First-principles data

RhTiSbO6 [P4_2nm] by r2SCAN+U → average linear thermal expansion coefficient at 300 K from r2SCAN+U in the full quasi-harmonic approximation 3.8 ×10⁻⁶ K⁻¹, degree of cancellation of the positive thermal expansivity contribution by negative-γ phonon modes at T = 300 K (Hubbard-corrected r2SCAN) 6 %, phonon thermal conductivity over coefficient of linear thermal expansion (κph/α) at 300 K from r2SCAN+U 5.94 MW/m